Calculated properties

ZnMg3O4 (No. 8) | r2SCAN meta-GGA | mean static permittivity: 6.3 | mean polar phonon: 82 meV | mean phonon: 48 meV
RhSbSe (No. 198) | r2SCAN meta-GGA | mean static permittivity: 24.9 | mean polar phonon: 26 meV | mean phonon: 22 meV
wurtz-stannite HgCu2SiSe4 | r2SCAN meta-GGA | mean static permittivity: 15.1 | mean polar phonon: 16 meV | mean phonon: 20 meV